[HSE] CsYHgSe3 in Cmcm, #63: volume of the unit cell (24 atoms) = 773.3 Å³
[r²SCAN] Ba3Mg2Au4In2 in P-3m1, #164: unit cell volume = 331.2 Å³, number of formula units Z = 1
[HSE] ordered Mg0.5Hg0.5S in P-4m2, #115: unit-cell volume (4 atoms) = 96.92 Å³
[r²SCAN] Sc2InN in P63/mmc: cell volume V (Z = 2) = 137.0 Å³
[PET-MAD-S 1.6 (machine-learned potential)] SrCd2As2 in P-3m1, #164: conventional cell volume = 129.1 Å³, number of formula units Z = 1
[Stillinger-Weber (force field)] Hg2Zn2Se3S in C2, #5: unit cell volume (16 atoms) = 393.3 Å³
[GGA-PBEsol] rhombohedral germanium monoselenide: cell volume V (hexagonal axes) = 131.3 Å³, number of atoms in the cell = 6
[GGA-PBEsol] La2Y4Sn3N2 in I-4m2, #119: volume of the conventional unit cell = 566.4 Å³, number of atoms in the cell = 22, volume per atom = 25.74 Å³